{"formula": "Sr₂Mg₃In₄", "sg": "Cmce", "xc": "DFT-r2SCAN", "plasma frequency [eV]": 3.67, "root-mean-square Fermi velocity [×10⁵ m/s]": 5.46, "ρλ [×10⁻¹⁶ Ω m²]": 21.3, "ħω_p,min [eV]": 2.72, "ωp,max [eV]": 4.47, "resistivity scaling figure of merit ρλ for the best axis [×10⁻¹⁶ Ω m²]": 15.6}
{"formula": "RbCaCoBr5", "sg": "C2/c", "xc": "r²SCAN+U+rVV10", "largest sphere-integrated spin magnetisation [Bohr magnetons]": 2.62}